Calculated properties

Task: estimate the r²SCAN result for PdHfO4 (Cmmm).
Answer: total magnetic moment per atom 0.0 μ_B/atom

Q: What does r2SCAN+rVV10 give for ceria(110) (Fm-3m) on a copper gallium sulfide (110) (I-42d) substrate?
A: The work of separation is 1.34 J m-2, the minimum distance across the interface d_min is 1.85 Å and the interface dipole potential step ΔV is -2.33 eV.

Q: What does r²SCAN give for Zr3Fe4Sn4 (Pnma)?
A: The shortest Fe–Sn bond length is 2.54 Å, the distance between nearest iron atoms is 2.64 Å and the shortest Zr–Sn bond length is 2.93 Å.

Task: estimate the r²SCAN result for TmHg3 (P6_3/mmc).
Answer: average volume of thulium atoms by Bader partitioning 16.1 Å^3 and average volume of mercury atoms by Bader partitioning 24.9 Å^3

Task: estimate the r²SCAN result for SrAu2Ga2 (P4/nmm).
Answer: computed E_gap with SO coupling 0.00 eV

Q: What does r2SCAN+rVV10 give for a-Nb–Ti–O (18.5 at.% Nb, 11.8 at.% Ti and 69.7 at.% O) (remark: a learned potential made the glass)?
A: The Born effective charge averaged over Nb atoms is 6.29 e, the Born effective charge averaged over O atoms is -2.59 e and the Born effective charge averaged over Ti atoms is 5.46 e.

Q: What does r2SCAN+rVV10 give for NaRhO2(0001) (R-3m) on a copper gallium diselenide (101) (I-42d) substrate?
A: The work of separation is 0.587 J m-2, the minimum distance across the interface d_min is 2.87 Å and the interface dipole potential step ΔV is -2.59 eV.

Task: estimate the PBEsol result for Be3ZnSe4 (P-43m).
Answer: lowest zone-centre optic mode frequency (negative when imaginary) 99.74 1/cm, orientationally averaged electronic relative permittivity εr,∞ 6.420, polarization-averaged long-wavelength refractive index 2.534 and double refraction (ne − no) 0.000